Calculated properties

Q: What does PET-MAD-S 1.6 (machine-learned potential) give for B4PAsSb2 (Pmm2) (pressurized to 6 GPa)?
A: The average volume per atom is 14.6 A^3/atom.